Within r2SCAN, the Zn_Ga-Vac_Ga complex in zinc blende GaAs (F-43m, No. 216) (remark: Zn_Ga–v_Ga can rearrange into a lower defect) is found to have a transition level above valence band (-2/-3) of 0.52 eV and a transition level above valence band (-3/-4) of 1.00 eV.

Within r2SCAN with HSE06 band edges, Gd on Al's site in Al2O3 (Pna21) (site 4a at 0.17 0.03 0) (remark: 4f levels left out) is found to have a transition level above valence band (+1/0) of 1.52 eV and a transition level below conduction band (+1/0) of 5.48 eV.

Vac_Ge in cubic antiperovskite Ca3GeO was studied in r2SCAN with HSE06 band edges (remark: further charges may be stable), where its transition level above valence band (+2/+1) equals 0.48 eV, its transition level below conduction band (+2/+1) equals 0.01 eV, its transition level above valence band (+1/0) equals 0.48 eV and its transition level below conduction band (+1/0) equals 0.00 eV.

P on Se's site next to Re on W's site in 2H-WSe2 (P63/mmc) was studied in HSE06 (remark: at or just beyond a band edge in HSE06), where its transition level above valence band (0/-1) equals 1.53 eV.

Within r2SCAN, Cl_i in amorphous Ga2O3 (site-averaged) (remark: the same calculation in HSE06 failed its lab check; a learned potential made the glass) is found to have a transition level above valence band (+1/0) of 0.97 eV, a transition level above valence band (0/-1) of 0.50 eV and a transition level above valence band (+1/-1) of 0.74 eV.

Within r2SCAN+rVV10 with HSE06 band edges, Ni on In's site in HgIn4P4S (R3m) (site 3a at 0 0 0.4) is found to have a transition level above valence band (+1/0) of 0.19 eV, a transition level below conduction band (+1/0) of 0.98 eV, a transition level above valence band (0/-1) of 0.57 eV and a transition level below conduction band (0/-1) of 0.60 eV.

Within r2SCAN with HSE06 band edges, Te_Sb in Sb2O3 (Pccn, No. 56) is found to have a transition level above valence band (+1/-3) of 2.09 eV and a transition level below conduction band (+1/-3) of 1.10 eV.

Within HSE06, O_N in Ca2GeSiN4 (I-4, No. 82) is found to have a transition level above valence band (+1/-1) of 3.22 eV and a transition level below conduction band (+1/-1) of 1.79 eV.

Cd_Se in ordered Mg0.5Cd0.5Se (P3m1, No. 156) (Wyckoff position 1a (0, 0, 0.63)) was studied in HSE06, where its transition level above valence band (+2/+1) equals 1.77 eV, its transition level below conduction band (+2/+1) equals 0.59 eV, its transition level above valence band (+1/0) equals 1.84 eV and its transition level below conduction band (+1/0) equals 0.52 eV.

Vac_Mg in MgSb2O4 (P42/mbc, No. 135) was studied in r2SCAN with HSE06 band edges (remark: further charges may be stable), where its transition level above valence band (-1/-2) equals 1.29 eV and its transition level below conduction band (-1/-2) equals 2.14 eV.

Ti on Al's site in BeAl2SiN4 (I-42m) was studied in DD-RSH-CAM (remark: further charges may be stable), where its transition level above valence band (+1/0) equals 3.89 eV.

S vacancy in rock-salt CaS (Fm-3m) was studied in r2SCAN with HSE06 band edges (remark: further charges may be stable), where its transition level above valence band (+2/+1) equals 1.57 eV, its transition level below conduction band (+2/+1) equals 1.84 eV, its transition level above valence band (+1/0) equals 2.79 eV and its transition level below conduction band (+1/0) equals 0.62 eV.

Within HSE06, Vac_P in BaSi7P10 (P1, No. 1) (Wyckoff position 1a (0.54, 0.17, 0.91)) is found to have a transition level above valence band (+1/0) of 0.78 eV, a transition level below conduction band (+1/0) of 0.60 eV, a transition level above valence band (0/-1) of 1.13 eV and a transition level below conduction band (0/-1) of 0.25 eV.

Vac_Te in SrCuTeF (P4/nmm, No. 129) was studied in r2SCAN with HSE06 band edges (remark: further charges may be stable), where its transition level above valence band (+2/0) equals 0.34 eV, its transition level below conduction band (+2/0) equals 2.20 eV, its transition level above valence band (0/-1) equals 1.82 eV, its transition level below conduction band (0/-1) equals 0.72 eV, its transition level above valence band (-1/-2) equals 1.97 eV and its transition level below conduction band (-1/-2) equals 0.58 eV.

In_Cd in stannite-type Cu2CdSnTe4 was studied in DD-RSH-CAM, where its transition level above valence band (+1/0) equals 0.84 eV and its transition level below conduction band (+1/0) equals 0.02 eV.

N on Te's site in defect chalcopyrite CdAl2Te4 (I-4) was studied in HSE06 (remark: further charges may be stable), where its transition level above valence band (0/-1) equals 0.32 eV and its transition level below conduction band (0/-1) equals 2.25 eV.